DFT results

| crystal | symmetry | system | functional | result |
|---|---|---|---|---|
| Cd0.886Mg0.114Te | F-43m, No. 216 | random substitutional alloy | r2SCAN+rVV10 | mean first-shell distance R for Cd–Te pairs 2.82 Å; mean first-shell distance R for Mg–Te pairs 2.79 Å |
| Y0.25Ca1.75Ru2O7 | Fd-3m, No. 227 | random substitutional alloy | r2SCAN | mean first-shell distance R for Y–O pairs 2.16 Å; mean first-shell distance R for Ca–O pairs 2.21 Å |